Simulation summary

[r²SCAN] ordered CdAl0.5In1.5O4 [R-3m, rhombohedral] (remark: doubtful): hole conductivity effective mass (directional harmonic mean) = 1.484 mₑ